Computed values

| Formula | Symmetry | Case | Functional | Remark | Result |
|---|---|---|---|---|---|
| TiMnAl2 | Cmcm | - | r2SCAN | - | resistivity × MFP, worst axis 51.9 ×10⁻¹⁶ Ω m²; spin polarisation of the current 23 % |
| C | P6/mmm | - | r2SCAN+rVV10 | - | C 2p partial density of states at the Fermi level per eV per C atom 0.015 |
| non-crystalline Ca₂Zr₂Cu | - | - | r2SCAN | a learned potential made the glass; the alloy has partly unmixed; this method failed its lab check | thermal conductivity (electron + phonon) at 100 K 1.74 W/m-K; thermal conductivity (electron + phonon) at 150 K 2.49 W/m-K; thermal conductivity (electron + phonon) at 200 K 3.22 W/m-K; thermal conductivity (electron + phonon) at 250 K 3.94 W/m-K; thermal conductivity (electron + phonon) at 400 K 6.10 W/m-K; thermal conductivity (electron + phonon) at 500 K 7.54 W/m-K |
| C₁₀H₈CdClN₃S | #2 | - | r2SCAN+rVV10 | - | dNN(Cd–Cl) 2.56 angstrom |
| NbWONI4 | P1 | - | r2SCAN+D4 | - | ΔHf -0.8 eV atom⁻¹ |
| Ca₂CrVO₇(311̄) slab | #8 | outermost layer half a plane of O, subsurface O, half a plane of O and Ca, from the bulk band edges | r2SCAN+U | - | CBM depth below vacuum 5.2 eV |
| AgGaGe₂O₆ | #15 | - | r2SCAN | - | E(VB) − E(VB−1) 0.07 eV |
| Cu2SnTe3 | Imm2 | - | SevenNet-0 (machine-learned potential) | without LO-TO splitting | maximum zone-center phonon frequency (no LO-TO splitting) 167 cm⁻¹ |